crystal; symmetry; theory; result
tetragonal PbBiS₂F; No. 129; vdW-DF3-opt2; "crystal density 7.30 g/cm³; energy relative to competing phases 12 meV/atom"
rhombohedral ordered PbS₀.₈Se₀.₂; No. 166; LDA; computed smallest valence-to-conduction band gap at the same k-point 0.241 eV